DFT results

[r2SCAN+rVV10] non-crystalline In0.67Ga0.17Al0.16O1.5 (remark: a learned potential made the glass): mean Z*_Al = 2.82 e, mean Z*_Ga = 2.88 e, mean Z*_In = 3.24 e, mean Z*_O = -2.08 e
[HSE06 + SOC] SiTe in Cm, holes: Seebeck coefficient (1e+18 cm⁻³ doping, 300 K) = 552 μV K⁻¹, Seebeck coefficient (1e+19 cm⁻³ doping, 300 K) = 354 μV K⁻¹, Seebeck coefficient (1e+20 cm⁻³ doping, 300 K) = 166 μV K⁻¹, Seebeck coefficient (1e+21 cm⁻³ doping, 300 K) = 44 μV K⁻¹
[PBEsol] La3MoO6 in R-3, neutral interstitial H (H_{i}), 40 atoms per supercell (remark: not the ground state): largest local magnetic moment (spin contribution) = 1.875 μ_B
[HSE06] monoclinic HfO2 in P21/c, S on O's site next to interstitial F (remark: S_O–F_i can rearrange into a lower defect): metastable (+/0) charge transition level above the VBM = 3.26 eV, metastable (+/0) charge transition level below the CBM = 2.43 eV, metastable (0/-) charge transition level above the VBM = 2.22 eV, metastable (0/-) charge transition level below the CBM = 3.46 eV